DFT results

Crystal, Symmetry, Functional, Result
SiSTe, P21/c, r2SCAN+D3(BJ), volume of the conventional unit cell (12 atoms) 349.1 Å³; volume per atom 29.09 Å³
Au, Im-3m, MACE-MPA-0 (machine-learned potential), volume of the conventional unit cell 36.42 Å³; number of atoms in the cell 2
NaC4N3, P6322, DFT (r2SCAN), volume of the conventional unit cell (Z = 2) 240.6 Å³
omeiite (OsAs2), -, r2SCAN0, volume of the conventional unit cell (6 atoms) 99.78 Å³; volume per atom 16.63 Å³
bcc Ta, -, DFT (PBEsol), volume of the conventional unit cell (2 atoms) 35.36 Å³
chalcopyrite AgGaSe2, I-42d, LAK, volume of the conventional unit cell (Z = 4) 422.4 Å³; volume per atom 26.40 Å³
AlPbO3, P-31m, DFT (r2SCAN), volume of the conventional unit cell 149.3 Å³; number of atoms in the cell 10
MgZn4O5, Imm2, DFT (PBE), volume of the conventional unit cell 245.5 Å³; number of formula units Z 2
K7Li5Sb4O16, P2, DFT (PBEsol), volume of the conventional unit cell 458.6 Å³; number of formula units Z 1
C8H21NO4S, P-1, rVV10, volume of the conventional unit cell (Z = 2) 562.4 Å³
HfTi2AlN, Cmcm, DFT (r2SCAN), volume of the conventional unit cell 295.0 Å³; number of atoms in the cell 20
YNbO4, P-4m2, DFT (PBEsol), volume of the conventional unit cell 67.57 Å³; number of atoms in the cell 6
GaIn7N8, Pmm2, TPSS, volume of the conventional unit cell 246.8 Å³; number of formula units Z 1
KTh2SbSe3, Cc, r2SCAN+rVV10, volume of the conventional unit cell 772.0 Å³; number of formula units Z 4
Na6ZnSn2, C2/m, DFT (r2SCAN), volume of the conventional unit cell (18 atoms) 500.5 Å³; volume per atom 27.80 Å³
Ca8CoNi3, Pm, PET-OMat-S (machine-learned potential), volume of the conventional unit cell 345.6 Å³; number of formula units Z 1